First-principles data

At the r2SCAN level, L12 TaCo3 (space group Pm-3m) shows a magnetic moment of 1.82 μB/formula unit.

At the r2SCAN+rVV10 level, ScInSe2 (space group R-3m) shows a magnetic moment of 0.00 μB/formula unit.

According to PBEsol, Fe4SiGe3 (space group R3) (remark: other calculations of this phase find no net moment) has a total spin moment of 3.95 μB/formula unit.

According to HISS, Y2ErZn6Al6 (space group Fmmm) (remark: another spin order may be lower) has a magnetic moment of 3.03 μB/formula unit.